{"formula": "LaBiRu2O7", "sg": "#74", "xc": "r2SCAN meta-GGA", "plasma frequency ω_p [eV]": 1.18, "v_F,rms [×10⁵ m/s]": 1.84, "ρ_0 × λ [×10⁻¹⁶ Ω m²]": 78.4, "minimum plasma energy ħω_p [eV]": 1.03, "ħω_p (max) [eV]": 1.26, "electrical resistivity times electron mean free path (ρ·λ) for transport along the best axis [×10⁻¹⁶ Ω m²]": 66.3}